| Crystal | Symmetry | Case | Theory | Remark | Result |
|---|---|---|---|---|---|
| monoclinic RbNa₂SbSeS₃ | Cm | - | DFT (r2SCAN) | - | lowest zone-center optical phonon frequency (negative if imaginary) 55.39 cm^-1; mean electronic dielectric constant ε_∞ 3.782; static refractive index n(0) averaged over directions 1.945 |
| orthorhombic TiSi(210) on top of cubic TiC(100) | - | - | r2SCAN+rVV10 | - | ideal work of separation (W_sep) 2.10 J m-2; d_min (film–substrate) 1.90 Å; V_CPD -0.20 eV |
| baddeleyite (ZrO₂) | - | yttrium atom occupying a zirconium lattice site neighboring a fluorine atom occupying an oxygen lattice site | PBE0 | - | donor level (+1/0) above E_v 0.65 eV; acceptor ionization energy (0/-1) 5.58 eV |
| trigonal SrZrPt₂Ga₂ | P-3m1 | - | DFT (r2SCAN) | - | D(E_F) with spin-orbit interaction 0.60 per eV per atom |
| hexagonal Hf₃Nb₂Ge₃ | P6₃/mcm | - | DFT (r2SCAN) | - | R at λ = 450 nm 48 %; R at λ = 550 nm 55 %; R at λ = 633 nm 54 %; R at λ = 650 nm 54 % |
| KPbIF2 | Cmcm | - | DFT (r2SCAN) | - | volume per atom 24.9 A^3/atom |
| monoclinic LiAuBr₄ | P2₁/c | - | r2SCAN+rVV10 | - | E_exfol 12.9 meV/Å²; layer exfoliation energy (ΔE_exf) 57 meV atom⁻¹; monolayer IP 7.20 eV |
| monoclinic Ba₆BiTe₂I₃ | C2/m | - | r2SCAN+rVV10 | - | (ρλ)_max (worst transport axis) 36.9 ×10⁻¹⁶ Ω m² |
| tetragonal Ti₃Mn₂Pt | P4/mmm | - | DFT (r2SCAN) | - | B_0 201 GPa |
| CsRbH2Cl4 | I422 | - | WC | - | lowest zone-center optical phonon frequency (negative if imaginary) 39.10 cm^-1 |
| Nb4B2SnAs | P-6m2 | - | DFT (PBEsol) | - | room-temperature resistivity 25.3 μΩ cm |
| HgSnBi2 | Fm-3m | - | DFT (r2SCAN) | - | E_form 0.21 eV per atom |
| orthorhombic Mg₃Pd₄Au | Pmmm | - | DFT (r2SCAN) | - | real part of the relative permittivity at 633 nm -8.3; imaginary dielectric function ε_2(633 nm) 16 |
| monoclinic K₂NpSnS₄ | P2/m | - | r2SCAN+rVV10 | - | formation energy relative to the convex hull 13 meV atom⁻¹; cohesive energy of the solid 4.26 eV per atom; mass density 4.39 g/cm3; E_form (SOC) -1.435 eV per atom |
| monoclinic InAlSe₂ | C2/c | n-type conduction | r2SCAN+SOC | The undoped crystal's own electrons and holes change the coefficient by 10 μV/K or more up to 10¹⁸ per cm³ at 600 K and up to 10¹⁹ at 900 K, and the second set's often at heavier doping and lower temperature too. Those values hang on the gap, and on giving electrons and holes the same relaxation time. r2SCAN usually makes a gap too narrow. HSE06 gives these bands a gap of 0.56 eV | maximum S²σ/τ at room temperature 2.8 ×10¹⁰ W/(m K² s); maximum S²σ/τ at 600 K 9.8 ×10¹⁰ W/(m K² s); maximum S²σ/τ at 900 K 20 ×10¹⁰ W/(m K² s) |
| tetragonal HfCuP₂ | P4/nmm | - | DFT (r2SCAN) | - | E_form -0.76 eV per atom |
| tetragonal Sc₂MoSi₂ | P4/mbm | tantalum atom occupying a scandium lattice site, 1 in 12 | DFT-LDA | doubtful: it includes the strain energy of another functional's geometry | substitutional energy 0.15 eV |
| tetragonal Sr₃Ag | P4/mmm | - | DFT (r2SCAN) | - | cohesive energy of the solid 2.17 eV per atom; mass density 3.66 g/cm3 |
| BaSr3S4 | P4/mmm | - | DD-r2SCANH | - | calculated minimum direct band gap 4.133 eV |
| cubic Ba₂ScFeO₆ | Fm-3m | - | hybrid DFT (HSE06) | not the ground state | lowest zone-center optical phonon frequency (negative if imaginary) 132.5 cm^-1 |
| CaAuAs | P63/mmc | - | DFT (r2SCAN) | - | position of the reflectivity dip 420 nm; reflectivity at the bottom of the spectral dip 43 % |
| tetragonal BaMgGaSn₂ | I-4m2 | - | PET-MAD-S 1.6 (machine-learned potential) | - | Voigt–Reuss–Hill shear modulus 8.43 GPa; E_Hill 23.70 GPa; elastic stiffness c11 54.48 GPa; elastic stiffness c12 32.63 GPa; elastic stiffness c13 36.78 GPa; elastic stiffness c33 54.29 GPa |
| trigonal ZnCd₅Se₂Te₄ | P3m1 | - | PET-OMat-S (machine-learned potential) | - | Voigt–Reuss–Hill shear modulus 14.77 GPa; E_Hill 39.25 GPa; elastic stiffness c11 58.43 GPa; elastic stiffness c12 30.52 GPa; elastic stiffness c13 24.25 GPa; elastic stiffness c33 68.43 GPa |
| monoclinic Ag₂Au₈Sn | C2/m | - | DFT (r2SCAN) | - | elastic constant C11 151 GPa; elastic constant C12 120 GPa; elastic constant C13 106 GPa; elastic constant C22 151 GPa; elastic constant C23 120 GPa; elastic constant C33 171 GPa |